DFT results

Within DFT-PBE, LaBeSi (#187) is found to have a unit cell volume (3 atoms) of 60.75 Å³ and a volume per atom of 20.25 Å³. Within DFT-r2SCAN, Li4Mg4Pt2Au2In3Al (#35) is found to have a unit cell volume of 538.2 Å³ and a number of atoms in the cell of 32. Within r²SCAN+D4, Au4SeS (#99) is found to have a unit cell volume of 142.8 Å³, a number of formula units Z of 1 and a volume per atom of 23.80 Å³. Within DFT-PBEsol, full-Heusler NbNi2Ga is found to have a unit cell volume of 206.5 Å³ and a number of formula units Z of 4. Within DFT-PBEsol, LuInH4F2 (I4/mmm) is found to have a unit cell volume of 264.9 Å³ and a number of atoms in the cell of 16. CdHgSe2 (P-4m2) was studied in DFT (LDA), where its unit cell volume (4 atoms) equals 110.4 Å³. PbSr3S4 (#123) was studied in DFT (LDA), where its unit cell volume (Z = 1) equals 204.5 Å³. Within DFT-PBEsol, PdCo2Si6 (Immm) is found to have a unit cell volume (Z = 2) of 242.3 Å³.